formula	symmetry	method	cell volume V [Å³]	number of formula units Z
HfTiSe$_{4}$	Cmmm, no. 65	PBEsol	283.2	2